{"compound": "CsLi4NbO5", "space_group": "P-1", "method": "r2SCAN shifted to the HSE06 gap", "index of refraction at 589 nm for light polarized 22° from the c-axis": 1.86, "refractive index at 589 nm for light polarized at 53° to b": 1.87, "real part of the refractive index at 589 nm with the electric field 21° off the a axis": 1.89}